| Compound | Space group | Case | Functional | Remark | Result |
|---|---|---|---|---|---|
| Ca₃In₂As₄ | Pnnm, No. 58 | - | r²SCAN+rVV10 | - | one-dimensional rms displacement of Ca atoms at 298 K 0.111 angstrom; one-dimensional rms displacement of In atoms at 298 K 0.097 angstrom; one-dimensional rms displacement of As atoms at 298 K 0.095 angstrom |
| La₂CdZnAs₂O₂ | P4̄m2, No. 115 | neutral La vacancy (V_La), vs. pure elements, 32 atoms/cell | PBEsol | - | defect formation energy 8.00 eV |
| Na4Sr4Ti3GeRu4O24 | P-43m | - | r2SCAN | - | volume 11.5 Å³ per atom |
| MoTi₂S₄Se₂ | P3̄m1, No. 164 | - | rev-vdW-DF2 | - | E_f -1.11 eV per atom |
| GeIrSe | P21 | - | r2SCAN | - | elastic stiffness C44 84.9 GPa; elastic stiffness C55 81.6 GPa; elastic stiffness C66 99.8 GPa; elastic stiffness C15 15.5 GPa; elastic stiffness C25 -18.4 GPa; elastic stiffness C35 -18.6 GPa |
| CuMg3O4 | Pm-3m | - | r2SCAN | - | reflectivity at 450 nm 1 %; reflectivity at 550 nm 10 %; reflectivity at 633 nm 51 %; reflectivity at 650 nm 56 % |
| TiAl₃(112) contact on TlF(100) | - | - | r²SCAN+rVV10 with HSE06 band edges | this method failed a lab check: a barrier's change between two metals on one substrate | n-type barrier height 0.782 eV; p-type barrier height 2.71 eV |
| LiZr₅P₆ | C2/m, No. 12 | - | r2SCAN | - | Zr 4d partial density of states at the Fermi level per eV per Zr atom 0.59; P 3p partial density of states at the Fermi level per eV per P atom 0.13 |
| Ba2LaGaS5 | Cmc21 | - | r²SCAN+rVV10 | - | effective mass of electrons 0.38 m₀ |
| MnAl₂Se₃S | P1, No. 1 | T/K = 600 | r2SCAN | - | third- to second-order force ratio F_3/F_2 in percent at classical thermal displacements 26; Γ_4ph as a percentage of Γ_total for heat-carrying phonons 16; off-diagonal contribution to lattice thermal conductivity in percent 3 |
| orthorhombic ReF₆ | - | - | HSE06 | - | largest magnitude of the magnetisation integrated over one Re-centred atomic sphere 0.44 μ_B |
| Mn2(SO4)3 | P21/c | - | r²SCAN+U | - | conduction-band effective mass at 10° from the normal to the (001) plane 11 m₀; electron effective mass along b 12 m₀; electron m* at 10° relative to the a axis 34 m₀ |
| 2H-WS₂ | - | complex formed by Cl substituting for S and Ta substituting for W (Cl_S–Ta_W) | HSE06 | - | total magnetization for charge state q = 0 0 μ_B |
| Mo₃Te₂S₄ | P3m1, No. 156 | - | r²SCAN+rVV10 | has imaginary modes; may be too low, without LO-TO splitting | phonon cutoff frequency 453 cm⁻¹ |
| Eu₄OCl₆ | P6₃mc, No. 186 | - | HSE06 | - | ε_inf 3.37; refr. index 1.84; refractive index anisotropy (Δn) 0.019; reflectance R (hν < E_g) 0.087; optical polarizability 28.1 Å³ per formula unit |
| Nb2MoSn | P42/mmc | - | r2SCAN | - | resistivity ρ_a at T = 300 K 110 micro-ohm cm; ρ_c(300 K) 87 micro-ohm cm |
| Mg₈RuPt₂ | Immm, No. 71 | - | r2SCAN | - | E_f -0.42 eV per atom |
| V3AsN | Cmcm | - | r2SCAN | - | volume 12.1 Å³ per atom |
| Pnma CaMnO3(010) on R-3 ZnSnF6(01-12) | - | - | r²SCAN+rVV10 with HSE06 band edges | - | E_v(CaMnO₃) - E_v(ZnSnF₆) 1.95 eV; E_c(CaMnO₃) - E_c(ZnSnF₆) -2.46 eV |
| Cs₂CrTe₃O₁₂ | R3̄m, No. 166 | - | r²SCAN + SOC | - | MCA constant 0.071 MJ/m³; magneto-crystalline anisotropy energy E_MCA 0.11 meV per magnetic atom |
| BaCa4Mg | P4/mmm | - | r2SCAN | - | colour parameter L* 83; color coordinate a* 5; CIELAB b* 7; metric chroma C*_ab 8 |
| SrMg3SiN4 | I41/a | Li on Mg's site, site 16f at 0.02 0.41 0.56 | r²SCAN with HSE06 band edges | further charges may be stable | full width at half maximum of the emission band at 300 K for electron capture at charge 0 0.52 eV |
| CsGdTe₂ | R3̄m, No. 166 | - | r²SCAN + SOC | - | Gd orbital moment for magnetization along the a axis 0.019 μ_B |
| film of Nb₃Pt(111) on Dy(0001) | - | - | r²SCAN+rVV10 | - | work per unit area to separate the interface into two free surfaces 3.69 J m-2; shortest film–substrate distance 2.74 angstrom; Φ(Nb₃Pt) − Φ(Dy) 0.67 eV |